Simulation summary

Calculations on a (110) slab of CoNiCu (space group P4mm) (film 3.5 angstroms in thickness) with PBEsol+DMFT yield an electronic heat capacity coefficient γ of 58.38 mJ/(mol K²).
With PBEsol+DMFT, we obtain for a (001) film of Pt2NiCu3 (about 11 Å thick (on the ordered crystal's own axes)) an electronic heat capacity coefficient γ of 21.708 mJ/(mol K²).
Calculations on Ti2W10AlCu3 (space group Fmm2) with PBEsol+DMFT yield an electronic heat capacity coefficient γ of 37.71 mJ/(mol K²).
Calculations on PdPtNi2Ge2 (space group P4mm) with PBEsol+DMFT yield an electronic heat capacity coefficient γ of 2.634 mJ/(mol K²).
With PBEsol+DMFT, we obtain for Ni2Ru3 (space group Immm) an electronic heat capacity coefficient γ of 24.110 mJ/(mol K²).
Calculations on VFeSb (space group P6_3/mmc) with PBEsol+DMFT yield an electronic heat capacity coefficient γ of 17.949 mJ/(mol K²).
Calculations on VMoP2 (space group P-3m1) with PBEsol+DMFT yield an electronic heat capacity coefficient γ of 6.380 mJ/(mol K²).
Calculations on LaRuC2 (space group Amm2) (keeping the LaCoC2 lattice) with PBEsol+DMFT yield an electronic heat capacity coefficient γ of 4.984 mJ/(mol K²).
Calculations on PtPdNi3 (space group Imm2) with PBEsol+DMFT yield an electronic heat capacity coefficient γ of 64.45 mJ/(mol K²).
Calculations on ZnNiH3 (space group Pm-3m) with PBEsol+DMFT yield an electronic heat capacity coefficient γ of 2.925 mJ/(mol K²).
Calculations on AgCuO2 (space group C2/m) with PBEsol+DMFT yield an electronic heat capacity coefficient γ of 8.700 mJ/(mol K²).
With PBEsol+DMFT, we obtain for a (110) slab of ZrTi2V2N5 (space group I4/mmm) (film 4.2 angstroms in thickness) an electronic heat capacity coefficient γ of 28.00 mJ/(mol K²).
With PBEsol+DMFT, we obtain for MgPtPd4 (space group Cmmm) an electronic heat capacity coefficient γ of 15.030 mJ/(mol K²).
With PBEsol+DMFT, we obtain for BaCaRu2O6 (space group Pmn2_1) (under 2.5 GPa) an electronic heat capacity coefficient γ of 65.15 mJ/(mol K²).
With PBEsol+DMFT, we obtain for Lu2Pd2Si (space group Immm) an electronic heat capacity coefficient γ of 6.830 mJ/(mol K²).
With PBEsol+DMFT, we obtain for NbW4S9Te (space group R3m) an electronic heat capacity coefficient γ of 7.09 mJ/(mol K²).